Task: estimate the DFT (r2SCAN) result for ZrCo3B2 in P6/mmm.
Answer: average atomic basin volume of zirconium from Bader analysis 12.4 Å3, average atomic basin volume of cobalt from Bader analysis 10.8 Å3 and average atomic basin volume of boron from Bader analysis 8.0 Å3

Q: What does DFT (r2SCAN) give for Ca3Ni2In7 in Cmmm?
A: The Re(ε) at 633 nm is -15 and the imaginary part of the dielectric function at 633 nm is 17.